Zn$_5$Se$_4$S [#156] by hybrid DFT (HSE06) → ε$_∞$ 5.79, n 2.41, optical birefringence 0.021, sub-bandgap reflectance 0.170, electronic polarizability volume 32.5 Å³ per formula unit
S incorporated on the As sublattice at the Al$_{0.5}$Ga$_{0.5}$As-on-GaAs(001) interface, 1.56×10¹⁴ atoms/cm² by DFT (r2SCAN) → ΔE (substituting for As in bulk GaAs, relative to the main interface site) 0.17 eV, energy change on moving the impurity from the main interface site to the As site in the 7th atomic layer of GaAs 0.17 eV, energy of the impurity replacing As in the third atomic layer of GaAs with respect to the main interface site 0.18 eV, energy of the As-site substitutional defect in the first atomic layer on the GaAs side, relative to the primary interface site 0.08 eV, E$_{rel}$ (As site, Al$_{0.5}$Ga$_{0.5}$As atomic layer 2, main interface site = 0) 0.00 eV, ΔE (substituting for As in bulk Al$_{0.5}$Ga$_{0.5}$As, relative to the main interface site) -0.01 eV
YIr$_3$Al$_2$ [#191] by DFT (r2SCAN) → Drude plasma energy ħΩ_p 4.82 eV, root-mean-square Fermi velocity 5.38 ×10⁵ m/s, electrical resistivity times electron MFP 14.1 ×10⁻¹⁶ Ω m², lowest plasma frequency ω$_p$ 2.62 eV, largest principal value of ω$_p$ 7.47 eV, resistivity × MFP along the best axis 6.85 ×10⁻¹⁶ Ω m²
Ca$_2$Zn$_7$Al [#115], substitutional tantalum on the calcium site, 1 in every 8 substituted by DFT (r2SCAN) → unit-cell parameter a 4.038 Å, c-axis length 11.08 Å, mean dopant–neighbour distance over the 16 closest atoms 3.201 Å, change in cell volume per atom -2.937 %
ScAgPo$_2$ [#164] by r²SCAN+rVV10 → crystallographic density D$_x$ 8.40 g/cm³, energy above the convex hull of competing phases 34 meV atom⁻¹, cohesive energy 3.72 eV per atom
CuZnRhF$_6$ [#102] by DFT (r2SCAN) → r.m.s. amplitude of thermal vibration of Cu along the c-axis at T = 298 K 0.089 Å, u$_{rms}$ of Cu perpendicular to c at 298 K 0.112 Å, r.m.s. amplitude of thermal vibration of Zn along the c-axis at T = 298 K 0.084 Å, u$_{rms}$ of Zn perpendicular to c at 298 K 0.097 Å, r.m.s. amplitude of thermal vibration of Rh along the c-axis at T = 298 K 0.074 Å, u$_{rms}$ of Rh perpendicular to c at 298 K 0.081 Å
Rb2KYBr6 [P21/c] by r²SCAN+rVV10 → nearest-neighbour Y–Br distance 2.78 Å, nearest-neighbour K–Br distance 3.15 Å, nearest-neighbour Rb–Br distance 3.40 Å
HfGaAl$_2$ [#139] by DFT (r2SCAN) → elastic shear modulus 89.6 GPa, Young's modulus E 214 GPa, lateral contraction ratio ν 0.19, crystallographic density D$_x$ 7.38 g/cm³, incompressibility K 116 GPa, universal elastic anisotropy (A$_U$) 0.67